DFT results

Compound	Symmetry	System	Method	Remark	Result
Na2TiCl6	R-3	-	HSE06 hybrid DFT	-	calculated bandgap 3.47 eV
Ba2H3Br	P-3m1	-	r2SCAN meta-GGA	-	in-plane electron effective mass m*ab 0.61 mₑ; effective electron mass in the c direction 0.45 mₑ
LuAlHF5	I4mm	-	PBEsol+D3(BJ)	doubtful: the cell and its end members may not have kept one structure	mixing enthalpy with respect to Fm3̄m LuAlF₆ and Fm3̄m LuAlH₆ -1.043 meV/atom
C24H18CuN2O8	P-1	-	r2SCAN+rVV10	-	elastic stiffness C44 5.9 GPa; elastic stiffness C55 4.6 GPa; elastic stiffness C66 4.1 GPa; elastic stiffness C14 0.5 GPa; elastic stiffness C15 0.1 GPa; elastic stiffness C16 -0.4 GPa
BaMgO₂	P3₁21	-	B3LYP	without LO-TO splitting	maximum zone-center phonon frequency (no LO-TO splitting) 619 1/cm
CrB-type HfAl	Cmcm	-	r2SCAN meta-GGA	-	Hf 5d partial density of states at the Fermi level per eV per Hf atom 0.79; Al 3p partial density of states at the Fermi level per eV per Al atom 0.16
Ba3TiMoO8	R3m	-	HSE06 hybrid DFT	-	calculated bandgap 4.16 eV
Mg4TeSe3	R3m	-	Boltzmann equation in r2SCAN+rVV10	-	wave-like tunneling fraction of the lattice thermal conductivity at 300 K from the Boltzmann transport equation with r2SCAN 1.15 %; r2SCAN Boltzmann-transport lattice thermal conductivity anisotropy (highest/lowest direction) at 300 K 1.63; lattice thermal conductivity along the least conductive direction at 300 K (BTE, r2SCAN) 8.16 W/m-K; mean ratio of phonon line width to phonon frequency at 300 K (DFT-BTE, r2SCAN) 0.79 %; direction-averaged lattice contribution to the thermal conductivity at 300 K from Boltzmann transport theory at the r2SCAN level 11.56 W/m-K; direction-averaged lattice thermal conductivity κL for 20 nm grains at 300 K from dispersion-corrected r2SCAN 3.08 W/m-K
Rb₂OsF₆	Fm3̄m	(1 1 1) slab, 14.9 Å slab	HSE06 hybrid DFT	doubtful	calculated bandgap 2.13 eV
PdSnTe	Pbca	-	r2SCAN meta-GGA	-	occupation n_5s per Te atom 1.8; occupied Te 5s band centre relative to EF -11.54 eV; occupation n_5p per Te atom 4.2; occupied Te 5p band centre relative to EF -3.12 eV
CoB	Pnma	Co 2p, reference: CoTe2, in space group 164	r2SCAN meta-GGA	-	core-electron binding energy (CEBE) measured from the Fermi level 778.53 eV; ΔBE 0.47 eV; initial-state term of the binding energy shift ΔEB 0.55 eV; final-state contribution to the core-level shift -0.08 eV
CoAg	P2₁/m	-	optB88-vdW	-	total magnetic moment per atom 0.82 μ_B/atom
WSe₂	P6₃/mmc	neutral selenium-site vacancy (VSe), Se-rich conditions	HSE06+D3	-	defect formation enthalpy ΔHf 3.43 eV
CrTiTaO₆	P4₂nm	-	r2SCAN+U	-	highest spin moment in any atom-centred sphere 2.42 Bohr magnetons; min E(other magnetic orders) − min E(altermagnetic orders) -1.2 meV per magnetic atom
BaInAsO	Pmc2₁	valence-band holes	HSE06 with spin–orbit coupling	-	Seebeck coefficient (1e+18 cm⁻³ doping, 300 K) 497 μV K⁻¹; Seebeck coefficient (1e+19 cm⁻³ doping, 300 K) 302 μV K⁻¹; Seebeck coefficient (1e+20 cm⁻³ doping, 300 K) 133 μV K⁻¹; Seebeck coefficient (1e+21 cm⁻³ doping, 300 K) 29 μV K⁻¹
Mg4TeSe2S	P-4m2	-	r2SCAN and r2SCAN+rVV10	-	optical dielectric constant 4.38; ionic dielectric constant 2.45; index of refraction 2.09; birefringence 0.001; below-bandgap Fresnel reflectance 0.125; optical polarizability 27.1 Å³ per formula unit
Au₂Sn	I4/mcm	-	DFT (PBEsol)	-	calculated bandgap 0.00 eV
ScFe₂₂B₆	Fm3̄m	-	r2SCAN meta-GGA	-	ΔHf -0.13 eV/atom
La2CdCoO6	R-3	-	r2SCAN+U	-	volume 12.7 Å^3/atom
Fe₃NiAl₄	P2/m	-	r2SCAN meta-GGA	-	Ni 3d partial density of states at the Fermi level per eV per Ni atom 0.28; Fe 3d partial density of states at the Fermi level per eV per Fe atom 0.65; Al 3p partial density of states at the Fermi level per eV per Al atom 0.14
La₂In₃Sn₃	Pmmm	-	r2SCAN, for the best-conducting or the mean polarisation	-	lowest plasmon energy (best-conducting or mean polarization) 12.67 eV
Ag3TcBr7	Cm	-	r2SCAN+rVV10	-	calculated direct gap Eg^dir 1.16 eV
AlSb(110) deposited on rhombohedral GeTe(112̄0)	-	-	r2SCAN+rVV10	-	work per unit area to separate the interface into two free surfaces 0.982 J/m²; closest atomic contact across the interface 2.67 Å; interface dipole potential step ΔV -0.0631 eV
Mo₅As₄	I4/m	-	r2SCAN meta-GGA	-	product of resistivity and electron mean free path along the least favourable axis 38.7 ×10⁻¹⁶ Ω m²
Sr2Ag2SbP	P-6m2	at 600 K	r2SCAN+rVV10	-	lattice thermal conductivity κL of an individual 100 nm crystallite along the a axis 0.76 W/m-K; lattice thermal conductivity along the b axis within a single 100 nm grain 0.76 W/m-K; lattice thermal conductivity κL of an individual 100 nm crystallite along the c axis 0.46 W/m-K
beta-Si₃N₄	-	carbon–magnesium complex (CSi–MgSi)	PBE0	-	association energy ((C_Si-Mg_Si)× formed from C_Si× + Mg_Si×, energy released on pairing) 2.76 eV; association energy ((C_Si-Mg_Si)′ formed from C_Si× + Mg_Si′, energy released on pairing) 1.24 eV; association energy ((C_Si-Mg_Si)′′ formed from C_Si× + Mg_Si′′, energy released on pairing) 0.46 eV
Ta2CSe2	R-3m	-	HSE06+D3(BJ)	-	volume 16.2 Å^3/atom
CsFeAsF₆	C2	-	r2SCAN+U	-	electric field gradient Vzz at Cs -8.33 ×10²¹ V/m²; EFG asymmetry (Cs) 0.13; magnitude of the Cs quadrupole coupling constant 0.691 MHz; position of the highest-frequency peak in the cesium NQR spectrum 0.148 MHz; electric field gradient Vzz at Fe 8.97 ×10²¹ V/m²; EFG asymmetry (Fe) 0.03
K₂MnFCl₄	P4/mmm	-	PBEsol+DMFT	-	largest local d moment surviving at long times in the paramagnet 4.135 Bohr magnetons; largest instantaneous d-electron local moment 4.219 Bohr magnetons
Rb2ThF6	P-62m	-	r2SCAN with HSE06 band edges	only lower bounds	p-type pinning level above the valence band edge 0.69 eV; depth of the n-type pinning level below EC 0.21 eV
Ba₄AsPI₂	P2/m	-	r2SCAN+rVV10	-	electric field gradient Vzz at As 3.08 ×10²¹ V/m²; EFG asymmetry (As) 0.13; magnitude of the As quadrupole coupling constant 23.1 MHz; position of the highest-frequency peak in the arsenic NQR spectrum 11.6 MHz; electric field gradient Vzz at P 1.22 ×10²¹ V/m²; EFG asymmetry (P) 0.14
Ni₃Ge₀.₇₅Ga₀.₂₅	Pm3̄m	substitutionally disordered alloy	r2SCAN meta-GGA	-	volume 11.0 Å^3/atom